ordered W0.5Mo0.5Te2 in C2/m, ultrathin sheet, 3-layer slab
functional: PET-OMat-S+D3(BJ) (machine-learned potential)
cleavage energy E_cl: 0.61 J/m²

InGaSSe in Cm, sheet, 1 layer
functional: PBE+D3(BJ)
cleavage energy E_cl: 0.30 J/m²